First-principles data

Formula & Symmetry & Case & Functional & S (AMSET, p = 10¹⁹ cm⁻³, T = 300 K) [μV K⁻¹] & AMSET power factor S²σ at optimal hole doping at 300 K [μW/(cm K²)] & Maximum p-type power factor along the best axis at 300 K from AMSET [μW/(cm K²)] & p-type power factor anisotropy at 300 K (AMSET, best-axis peak over worst-axis value at the same doping) & Peak p-type ZT at 300 K with an assumed lattice thermal conductivity \\
\hline
RuInGa2 & Pmn21 & temperature: 300, bands: hse06, carriers: holes, doping: 19 & AMSET without the carriers' screening of phonons (r2SCAN's bands fitted to HSE06's, with spin-orbit coupling) & 267 & 22.1 & 31.9 & 2.3 & 0.49 \\